Q: What does rVV10 give for AuSeCl in P-1?
A: The volume of the unit cell is 162.9 Å³ and the number of atoms in the cell is 6.

Task: estimate the r2SCANh result for Mg26GeSe27 in Fm-3m.
Answer: conventional cell volume (216 atoms) 4426 Å³

Task: estimate the DFT (PBEsol) result for rock-salt YS in Fm-3m.
Answer: unit cell volume 162.7 Å³ and number of atoms in the cell 8

Q: What does MACE-MPA-0 (machine-learned potential) give for HfMoTi2O8 in C2/m?
A: The conventional cell volume is 278.9 Å³, the number of formula units Z is 2 and the volume per atom is 11.62 Å³.

Q: What does DFT (PBEsol) give for RuPtP in F-43m?
A: The unit cell volume (Z = 4) is 170.5 Å³.

Task: estimate the r2SCAN+D3(BJ)-ATM result for Mg2ScWO6 in R3.
Answer: unit cell volume (hexagonal axes) 324.0 Å³, number of formula units Z 3 and volume per atom 10.80 Å³

Task: estimate the r2SCAN meta-GGA result for Na4NpO5 in I4/m.
Answer: unit-cell volume 257.3 Å³ and number of atoms in the cell 20

Q: What does r2SCAN meta-GGA give for Ti2SbP in P63/mmc?
A: The unit cell volume (8 atoms) is 144.2 Å³.

Q: What does r2SCAN meta-GGA give for RbBaPt4 in F-43m?
A: The cell volume V is 500.2 Å³ and the number of formula units Z is 4.

Q: What does DFT (PBEsol) give for Ag4Al5 in I4/mmm?
A: The conventional cell volume (18 atoms) is 293.6 Å³ and the volume per atom is 16.31 Å³.

Q: What does r2SCAN meta-GGA give for HfZr2TiCu2 in P4mm?
A: The volume of the conventional unit cell is 108.2 Å³, the number of atoms in the cell is 6 and the volume per atom is 18.04 Å³.

Task: estimate the SCAN result for ordered CaTe0.5S0.5 in P4/mmm.
Answer: volume of the unit cell 111.9 Å³ and number of atoms in the cell 4

Task: estimate the DFT (PBE) result for Mg3Cu3As4 in P-43m.
Answer: cell volume (10 atoms) 204.5 Å³

Q: What does B3LYP give for K2CuIn3Se6 in C2/c?
A: The cell volume V is 3029 Å³, the number of formula units Z is 8 and the volume per atom is 31.55 Å³.

Task: estimate the SevenNet-l3i5 (machine-learned potential) result for BeZn2S3 in P3m1.
Answer: unit-cell volume (Z = 1) 109.7 Å³ and volume per atom 18.28 Å³

Task: estimate the r2SCAN meta-GGA result for Li2Cr3RuO8 in R3m.
Answer: unit cell volume (hexagonal axes, 42 atoms) 417.5 Å³

Q: What does AM05 give for Cs2MoOBr5 in I4mm?
A: The unit cell volume (Z = 2) is 621.4 Å³ and the volume per atom is 34.52 Å³.

Task: estimate the r2SCAN meta-GGA result for Zr5CuSb3 in P6_3/mcm.
Answer: cell volume V (Z = 2) 374.0 Å³

Q: What does r2SCAN meta-GGA give for Ru7RhNi2 in P3m1?
A: The conventional cell volume (10 atoms) is 130.2 Å³ and the volume per atom is 13.02 Å³.

Q: What does DFT (PBEsol) give for PdWS4 in Imma?
A: The unit-cell volume is 462.4 Å³ and the number of atoms in the cell is 24.

Q: What does r2SCAN meta-GGA give for LiVN2 in P41212?
A: The volume of the conventional unit cell is 183.5 Å³, the number of formula units Z is 4 and the volume per atom is 11.47 Å³.

Q: What does r2SCAN meta-GGA give for Np2Se4S in P42/nmc?
A: The volume of the conventional unit cell is 320.7 Å³ and the number of formula units Z is 2.

Task: estimate the r2SCAN meta-GGA result for In2BN3 in P6_3mc.
Answer: unit cell volume 149.2 Å³ and number of formula units Z 2

Task: estimate the r2SCAN+U+rVV10 result for V(AsO4)F in C2/c.
Answer: unit-cell volume 354.8 Å³ and number of atoms in the cell 28

Task: estimate the vdW-DF3-opt1 result for Y5Zn in P4/mmm.
Answer: cell volume (Z = 1) 166.7 Å³

Task: estimate the HSE06 hybrid DFT result for Mg2Bi3As in C2.
Answer: cell volume (12 atoms) 368.9 Å³

Q: What does DFT (PBEsol) give for LaSr2Ca3 in P4/mmm?
A: The volume of the conventional unit cell (Z = 1) is 256.9 Å³ and the volume per atom is 42.81 Å³.

Q: What does PET-MAD-S 1.6 (machine-learned potential) give for tantalum tetratelluride in P4/mcc?
A: The unit cell volume (Z = 2) is 302.9 Å³.

Task: estimate the r2SCAN meta-GGA result for Ni3Ga3Al4 in Im-3m.
Answer: unit-cell volume 583.6 Å³ and number of atoms in the cell 40

Q: What does r2SCAN meta-GGA give for zirconium(IV) nitride in Pnma?
A: The unit cell volume is 347.8 Å³, the number of atoms in the cell is 28 and the volume per atom is 12.42 Å³.

Task: estimate the SevenNet-l3i5 (machine-learned potential) result for Ti4Co5Ag in P4/mmm.
Answer: unit cell volume 132.9 Å³ and number of formula units Z 1

Q: What does HSE06 hybrid DFT give for W2Rh in Fd-3m?
A: The unit cell volume (Z = 8) is 382.7 Å³ and the volume per atom is 15.94 Å³.